HfZrO4 (hafnium zirconate) [I4_1md]; r2SCAN; upper limit of the phonon spectrum 790 1/cm; average phonon frequency 350 1/cm; Debye temperature from the mean phonon frequency 672 K; width of the widest forbidden frequency range between phonon bands 46 1/cm; zero-point energy 65.2 meV atom⁻¹; specific heat capacity at constant volume c_V (T = 298 K) 0.346 kJ/(kg K)
orthorhombic Fe4CaSr3O12 [Amm2]; r2SCAN+U; μ_0M 0.83 T; spin polarization ratio at the Fermi level 100 %